Computed values

Within r²SCAN+U, trigonal TaNbVO6 (tantalum niobium vanadium oxide) (P-31c) is found to have a magnitude of C_Q(Nb) of 12.6 MHz, a highest Nb NQR frequency of 2.11 MHz, a V_zz(V) of 0.122 ×10²¹ V/m², a (V_xx − V_yy)/V_zz at the V site of 0.60, a magnitude of C_Q(V) of 0.153 MHz and a highest V NQR frequency of 0.032 MHz. Within DFT (r2SCAN), MAB phase Mn2AlB2 is found to have a magnitude of C_Q(Al) of 3.41 MHz, a highest Al NQR frequency of 0.972 MHz, a V_zz(B) of -0.43 ×10²¹ V/m², a (V_xx − V_yy)/V_zz at the B site of 0.29, a magnitude of C_Q(B) of 0.418 MHz and a highest B NQR frequency of 0.212 MHz. Within DFT (r2SCAN), orthorhombic Mg3NiIn intermetallic (Pmma) is found to have a magnitude of C_Q(In) of 22.6 MHz and a highest In NQR frequency of 3.49 MHz. C14H28N2O12Zn (P-1) was studied in r²SCAN+rVV10, where its magnitude of C_Q(Zn) equals 14.0 MHz and its highest Zn NQR frequency equals 4.07 MHz. tetragonal LaNiAgSi2 (lanthanum nickel silver silicide) (P4/nmm) was studied in DFT (r2SCAN), where its magnitude of C_Q(Ni) equals 4.77 MHz, its highest Ni NQR frequency equals 2.39 MHz, its V_zz(Ag) equals -4.29 ×10²¹ V/m² and its (V_xx − V_yy)/V_zz at the Ag site equals 0.00. tetragonal TiNiAl2 intermetallic (P4/mmm) was studied in DFT (r2SCAN), where its magnitude of C_Q(Ni) equals 6.46 MHz, its highest Ni NQR frequency equals 3.23 MHz, its V_zz(Al) equals -0.94 ×10²¹ V/m², its (V_xx − V_yy)/V_zz at the Al site equals 0.00, its magnitude of C_Q(Al) equals 3.33 MHz and its highest Al NQR frequency equals 0.998 MHz. Ba2GdGaS5 (P-1) was studied in r²SCAN+rVV10, where its magnitude of C_Q(Ga) equals 18.2 MHz and its highest Ga NQR frequency equals 10.3 MHz. Within DFT (r2SCAN), ZrTiMn4 (C2/m) is found to have a magnitude of C_Q(Ti) of 7.04 MHz and a highest Ti NQR frequency of 1.43 MHz. triclinic C12H18Dy2N2NiO20 (P-1) was studied in r²SCAN+U+rVV10, where its magnitude of C_Q(Ni) equals 18.2 MHz and its highest Ni NQR frequency equals 9.53 MHz. Within r²SCAN+U, monoclinic Ca2CoNbO6 (calcium cobalt niobium oxide) (P21/c) is found to have a magnitude of C_Q(Co) of 3.08 MHz, a highest Co NQR frequency of 0.656 MHz, a V_zz(Nb) of -1.02 ×10²¹ V/m², a (V_xx − V_yy)/V_zz at the Nb site of 0.46, a magnitude of C_Q(Nb) of 7.93 MHz and a highest Nb NQR frequency of 1.30 MHz. Within DFT (r2SCAN), rhombohedral CaMg2Au4In intermetallic (R-3m) is found to have a magnitude of C_Q(Mg) of 7.99 MHz, a highest Mg NQR frequency of 2.40 MHz, a V_zz(In) of 0.92 ×10²¹ V/m², a (V_xx − V_yy)/V_zz at the In site of 0.00, a magnitude of C_Q(In) of 17.2 MHz and a highest In NQR frequency of 2.86 MHz. Within DFT (r2SCAN), orthorhombic BaInSi (barium indium silicide) (Imma) is found to have a magnitude of C_Q(In) of 120 MHz, a highest In NQR frequency of 19.6 MHz, a V_zz(Si) of -3.44 ×10²¹ V/m² and a (V_xx − V_yy)/V_zz at the Si site of 0.15. Within DFT (r2SCAN), BaNi2P4 (I4/mmm) is found to have a magnitude of C_Q(Ni) of 0.365 MHz, a highest Ni NQR frequency of 0.182 MHz, a V_zz(P) of 7.20 ×10²¹ V/m² and a (V_xx − V_yy)/V_zz at the P site of 0.78. Within DFT (r2SCAN), NiPd2Pt (C2/m) is found to have a magnitude of C_Q(Pd) of 32.4 MHz and a highest Pd NQR frequency of 9.69 MHz. Zn2HfO4 (C2/m) was studied in DFT (r2SCAN), where its magnitude of C_Q(Hf) equals 1542 MHz and its highest Hf NQR frequency equals 326 MHz. orthorhombic VCrB2 (vanadium chromium boride) (Amm2) was studied in DFT (r2SCAN), where its magnitude of C_Q(Cr) equals 7.12 MHz and its highest Cr NQR frequency equals 3.56 MHz. Sr6AuAs2N (P21/c) was studied in r²SCAN+rVV10, where its magnitude of C_Q(N) equals 0.719 MHz and its highest N NQR frequency equals 0.684 MHz. Within DFT (r2SCAN), orthorhombic CaCu5Al2 intermetallic (Immm) is found to have a magnitude of C_Q(Al) of 8.18 MHz and a highest Al NQR frequency of 2.37 MHz. Within r²SCAN+rVV10, CuAs4S3Cl (Pbcm) is found to have a magnitude of C_Q(Cl) of 15.4 MHz and a highest Cl NQR frequency of 7.78 MHz. triclinic C15H9BrN2O3S (P-1) was studied in r²SCAN+rVV10, where its magnitude of C_Q(Br) equals 563 MHz and its highest Br NQR frequency equals 283 MHz. rhombohedral ZrHTeBr (R3m) was studied in r²SCAN+rVV10, where its magnitude of C_Q(Br) equals 43.6 MHz and its highest Br NQR frequency equals 21.8 MHz. Within DFT (r2SCAN), orthorhombic Ca2Pt5Ga4 intermetallic (Fmmm) is found to have a magnitude of C_Q(Ga) of 40.2 MHz and a highest Ga NQR frequency of 21.3 MHz. tetragonal HfZr2NbN (hafnium zirconium niobium nitride) (P4/mmm) was studied in DFT (r2SCAN), where its magnitude of C_Q(Zr) equals 47.5 MHz, its highest Zr NQR frequency equals 14.3 MHz, its V_zz(Nb) equals 1.98 ×10²¹ V/m², its (V_xx − V_yy)/V_zz at the Nb site equals 0.00, its magnitude of C_Q(Nb) equals 15.4 MHz and its highest Nb NQR frequency equals 2.56 MHz. Within r²SCAN+rVV10, orthorhombic PtSO4 (Ibam) is found to have a magnitude of C_Q(O) of 8.68 MHz and a highest O NQR frequency of 2.41 MHz. Within r²SCAN+rVV10, hexagonal Sr6PdBi2 intermetallic (P-62m) is found to have a magnitude of C_Q(Bi) of 10.7 MHz and a highest Bi NQR frequency of 1.78 MHz. rhombohedral NdSI (R-3m) was studied in r²SCAN+rVV10, where its magnitude of C_Q(I) equals 48.2 MHz and its highest I NQR frequency equals 14.5 MHz. orthorhombic LaCo2AsN (Cmcm) was studied in DFT (r2SCAN), where its magnitude of C_Q(Co) equals 24.2 MHz, its highest Co NQR frequency equals 4.68 MHz, its V_zz(As) equals 3.44 ×10²¹ V/m², its (V_xx − V_yy)/V_zz at the As site equals 0.82, its magnitude of C_Q(As) equals 25.9 MHz and its highest As NQR frequency equals 14.3 MHz. CaAu4Ge2 (C2/m) was studied in DFT (r2SCAN), where its magnitude of C_Q(Ge) equals 26.0 MHz and its highest Ge NQR frequency equals 4.20 MHz. Within DFT (r2SCAN), orthorhombic Sr2CaAlO4F (Fmmm) is found to have a magnitude of C_Q(Al) of 5.93 MHz, a highest Al NQR frequency of 1.75 MHz, a V_zz(F) of -1.47 ×10²¹ V/m² and a (V_xx − V_yy)/V_zz at the F site of 0.37. Within DFT (r2SCAN), tetragonal SrMgZnSn2 intermetallic (P4/nmm) is found to have a magnitude of C_Q(Mg) of 2.04 MHz, a highest Mg NQR frequency of 0.613 MHz, a V_zz(Zn) of -2.78 ×10²¹ V/m², a (V_xx − V_yy)/V_zz at the Zn site of 0.00, a magnitude of C_Q(Zn) of 8.21 MHz and a highest Zn NQR frequency of 2.46 MHz. Within DFT (r2SCAN), tetragonal BaCa2MgPt intermetallic (P4/mmm) is found to have a magnitude of C_Q(Mg) of 16.4 MHz and a highest Mg NQR frequency of 4.91 MHz. Within r²SCAN+U, rhombohedral CoTiF6 (cobalt titanium fluoride) (R-3) is found to have a magnitude of C_Q(Ti) of 1.51 MHz, a highest Ti NQR frequency of 0.324 MHz, a V_zz(F) of 8.73 ×10²¹ V/m² and a (V_xx − V_yy)/V_zz at the F site of 0.12.